First-principles data

NiPbGe (Cmcm), (010) surface / RPBE / C adsorption energy (RPBE) 3.99 eV / E_ads of CH₃ (RPBE) 1.34 eV / E_ads(C) − E_ads(CH₃) (RPBE) 2.65 eV